Task: estimate the HSE06+D3 result for InGeTe3 (space group P-31m).
Answer: conventional cell volume 297.0 Å³ and number of atoms in the cell 10

Q: What does DFT (r2SCAN) give for RhBiSe (space group P213)?
A: The conventional cell volume (Z = 4) is 254.8 Å³.